DFT results

CsIF (#139) by r2SCAN meta-GGA => lowest optical phonon at the zone centre (negative if imaginary) 28.86 cm⁻¹
Rb2(O2)Br2 (#164) by r2SCAN+rVV10 => other spins edge below the valence band top 0.01 eV, other spins edge above the conduction band bottom 3.06 eV
Y2Cu4P5 (I4/mmm) by r2SCAN meta-GGA => density 5.54 g/cm³
HgMgS2 (#156) by DFT-LDA => lowest optical phonon at the zone centre (negative if imaginary) 45.27 cm⁻¹
CdI2-type VCl2 (#164) by r2SCAN+U+rVV10 => calculated band gap 3.24 eV
Zr2Ti2BiSb (#107) by PET-OMAD-S (machine-learned potential) => shear modulus (Hill average) 38.22 GPa, Young's modulus (Hill average) 102.6 GPa, elastic constant C11 135.9 GPa, elastic constant C12 96.97 GPa, elastic constant C13 84.76 GPa, elastic constant C33 169.5 GPa
rhombohedral B4C (#166), phosphorus at the carbon position, site 3a at 0 0 0 by r2SCAN with HSE06 band edges => zero phonon line (hole capture at charge 0) 1.54 eV, relaxation energy (hole capture at charge 0) 0.22 eV, mean phonon energy (hole capture at charge 0) 62 meV, classical barrier to nonradiative capture (hole capture at charge 0) 1.93 eV, emission peak if radiative (hole capture at charge 0) 1.32 eV, emission width at 300 K (hole capture at charge 0) 0.30 eV
Fe2Be (#140) by r2SCAN meta-GGA => mean energy of a set of vacancies 1.81 eV
RbSbS3 (P21) by HSE06 hybrid DFT => calculated least direct gap 2.53 eV
PdPt2Cu (R-3m) by r2SCAN meta-GGA => mean Bader basin volume (Pd) 14.3 Å³, mean Bader basin volume (Pt) 16.2 Å³, mean Bader basin volume (Cu) 10.7 Å³
Ag2HgGeS4 (#7) by r2SCAN meta-GGA => electrons per atom (filled shells, Ag 4d) 9.8, band centre from the valence band top (filled shells, Ag 4d) -2.93 eV, electrons per atom (filled shells, Hg 5d) 10, band centre from the valence band top (filled shells, Hg 5d) -6.64 eV, electrons per atom (filled shells, Ge 4s) 1.2, band centre from the valence band top (filled shells, Ge 4s) -10.54 eV
NaBiZr2O6 (#44) by DFT (PBEsol) => electron effective mass 0.72 electron masses
Hg0.067Ge0.933Te (#160), configurationally random alloy by r2SCAN+rVV10 => formation energy -0.04 eV per atom
PdGaO2 (#166) by r2SCAN meta-GGA => bulk modulus 190 GPa
Ba5Co4MnO14 (#4) by HSE06 hybrid DFT => sizes of the largest moments within atomic spheres (Co) 3.00 μB, sizes of the largest moments within atomic spheres (Mn) 2.60 μB, sizes of the largest moments within atomic spheres (O) 0.54 μB
TaNi4Al5 (#123), +1% biaxial strain in the (001) plane by r2SCAN meta-GGA => lattice constant a 2.894 Å, lattice constant c 15.23 Å, density 7.170 g/cm³, mean distance to the nearest neighbour 2.516 Å, shortest distance from Ni to its first shell of neighbours 2.470 Å, longest distance from Ni to its first shell of neighbours 2.489 Å